Simulation summary

| formula | symmetry | method | middle principal plasma frequency normalised by the highest | α$_{sol}$ (flat surface) [%] | luminous transmittance in daylight (10 nm film) [%] | plasmonic FOM (−Re ε/Im ε) at 633 nm | reflectivity R(λ = 633 nm) [%] | polarization contrast in reflectance at 633 nm [points] |
|---|---|---|---|---|---|---|---|---|
| In1 Ta3 | Pm-3n | r²SCAN | 1 | 41 | 17 | 0.00 | 58 | 0 |
| C4 Zr5 | R-3m | r²SCAN | 1 | 51 | 32 | 0.00 | 47 | 10 |
| Al1 Be1 Zr1 | P-6m2 | r2SCAN+rVV10 | 0.54 | 49 | 29 | 0.00 | 49 | 11 |
| Ga4 Ho3 | Immm | r2SCAN+rVV10 | 0.84 | 50 | 35 | 0.05 | 51 | 23 |